- As₂SbY₃ in Immm: r2SCAN+rVV10 formation energy relative to the convex hull 31 meV/atom, E_coh 5.32 eV atom⁻¹, DOS at the Fermi level 0.10 per eV per atom, bare electronic specific heat coefficient γ 1.38 mJ/(mol K²), crystallographic density Dx 5.70 g cm⁻³, ΔEf with SOC -1.660 eV atom⁻¹
- A15 GeMo₃: PBEsol+DMFT Sommerfeld coefficient γ 5.372 mJ/(mol K²)
- F₃Ir in R-3c: DFT-PBEsol αV/3 (300 K) 10.75 10⁻⁶/K, average Grüneisen parameter at room temperature 0.745, constant-pressure heat capacity (Cp) at room temperature 80.28 J/(mol K), 298.15 K entropy 87.72 J/(mol K)
- Rh3Ir in Pm-3m, -3% uniaxial strain along [001]: PBEsol+DMFT Sommerfeld coefficient γ 13.496 mJ/(mol K²)